Co3Ni8 (C2/m) by DFT (PBEsol) → magnetic moment per formula unit 10.40 μB
SnCoAg2 (Pmm2) by DFT (PBE) (remark: another spin order may be lower) → net magnetic moment 1.48 μB per formula unit
Cu4MnTe4 (I-42m) by hybrid DFT (HSE06) → total spin moment per formula unit 3.49 μB
NiMoF6 (R-3) by r²SCAN+U → total magnetic moment 0.00 μB/formula unit
InAgTe2 (I-42d) by hybrid DFT (HSE06) → magnetic moment per formula unit 0.00 μB
Heusler AlPt2Sc by DFT (PBEsol) → net moment 0.00 μB per formula unit
Ga3Ir3VTi2 (P6_3/mcm) by DFT (PBE) → magnetic moment 0.00 μB per formula unit
InCu2PdCo (P3m1) by AM05 (remark: not the ground state) → net moment 1.52 μB per formula unit
ZnMg2F6 (Cmmm) by DFT (r2SCAN) → total magnetic moment 0.00 μB per formula unit
MnAuS2 (R-3m) by PW91 → total magnetic moment 0.00 μB per formula unit
Mg6Cd3In (P21/m) by DFT (r2SCAN) → net magnetic moment 0.00 μB per formula unit
orthorhombic CrSmO3 by DFT (r2SCAN) (remark: 4f moments left out) → magnetic moment per formula unit 0.00 μB
GaSc4N3 (P6_3/mmc) by DFT (r2SCAN) → magnetic moment 0.00 μB/formula unit
Sc4Se3SCl4 (Pm) by r²SCAN+D4 → total magnetic moment per formula unit 0.00 μB
PbBeO4H4 (C2) by r²SCAN+rVV10 → net magnetic moment 0.00 μB/formula unit
Cr8Ni12B6Sn3 (Fm-3m) by DFT (PBE) → magnetic moment per formula unit 0.00 μB